First-principles data

* scandium aluminum boride Sc2AlB6 in Pbam: r2SCAN unscreened plasma energy of free electrons 3.37 eV, least unscreened plasma energy over polarisations 1.93 eV, lowest plasmon 20.20 eV, sunlight absorbed by an opaque piece 48 %, daylight through a 10 nm film 36 %, width of hyperbolic range 0.00 eV